Simulation summary

In2Cu2Se3S (space group C2, monoclinic) | HSE | lattice thermal conductivity κa at room temperature (Boltzmann transport, HSE06 hybrid functional) 5.78 W/m-K | κL along b at room temperature (BTE, HSE06) 5.39 W/m-K | lattice thermal conductivity along the c axis at room temperature (BTE, HSE06) 5.26 W/m-K | thermal-conductivity-weighted median phonon mean free path at room temperature from HSE06 BTE calculations 208.5 nm | HSE06-BTE average κ_lat at room temperature with no isotope scattering 5.54 W/m-K | 4ph share of the total scattering rate of heat-carrying phonons at room temperature (HSE06 phonon BTE) 17.2 %
MoMg3N4 (space group Pmn21, orthorhombic) | HSE | lattice thermal conductivity κa at room temperature (Boltzmann transport, HSE06 hybrid functional) 40.07 W/m-K | κL along b at room temperature (BTE, HSE06) 33.09 W/m-K | lattice thermal conductivity along the c axis at room temperature (BTE, HSE06) 41.68 W/m-K | thermal-conductivity-weighted median phonon mean free path at room temperature from HSE06 BTE calculations 147.4 nm | HSE06-BTE average κ_lat at room temperature with no isotope scattering 41.05 W/m-K | 4ph share of the total scattering rate of heat-carrying phonons at room temperature (HSE06 phonon BTE) 2.4 %